formula, case, theory, remark, SD of the (+1/0) level above E_V over sites [eV], SD of the (0/-1) level above E_V over sites [eV]
a-ZrSiO₄, chlorine substitutional on oxygen, HSE06 hybrid DFT, this method failed its lab check; a learned potential made the glass, 0.23, 0.65
a-Al₂HfO₅, hydrogen interstitial, HSE06 hybrid DFT, this method failed its lab check; a learned potential made the glass; the carrier often lies away from the defect, 0.40, 0.64